K2NiF4-type Ca$_{2}$SiO$_{4}$ in No. 139 by HSE06 hybrid DFT => cell volume V 147.9 Å³, number of atoms in the cell 14, volume per atom 10.56 Å³
InGa$_{3}$P$_{3}$Sb in No. 160 by GFN1-xTB (tight binding) => cell volume V (hexagonal axes) 585.3 Å³, number of atoms in the cell 24
Al$_{4}$S$_{4}$TeSe in No. 44 by MACE-MPA-0+D3(BJ) (machine-learned potential) => cell volume V 480.2 Å³, number of atoms in the cell 20, volume per atom 24.01 Å³
C$_{4}$H$_{9}$PO$_{4}$Te in No. 7 by MACE-MPA-0+D3(BJ) (machine-learned potential) => volume of the unit cell (38 atoms) 465.8 Å³
GaInNSb in No. 160 by rev-vdW-DF2 => unit cell volume (hexagonal axes) 242.1 Å³, number of formula units Z 3
Na$_{3}$AuO in No. 221 by r2SCAN meta-GGA => volume of the conventional unit cell 93.34 Å³, number of formula units Z 1
NaScBi$_{2}$O$_{6}$ in No. 146 by SevenNet-0 (machine-learned potential) => cell volume V (hexagonal axes) 435.4 Å³, number of formula units Z 3
WPd3 in I4/mmm by EAM (force field) => cell volume (Z = 2) 125.9 Å³
Cd$_{2}$HgZnS$_{4}$ in No. 156 by MACE-MPA-0 (machine-learned potential) => conventional cell volume 199.2 Å³, number of formula units Z 1
C40 NbSi$_{2}$ in No. 181 by PET-OMAD-S (machine-learned potential) => unit-cell volume (Z = 3) 129.6 Å³, volume per atom 14.40 Å³
RuAl$_{2}$ in No. 139 by GGA-PBEsol => cell volume (6 atoms) 81.98 Å³, volume per atom 13.66 Å³
RbAlSi in No. 194 by vdW-DF => cell volume (6 atoms) 191.2 Å³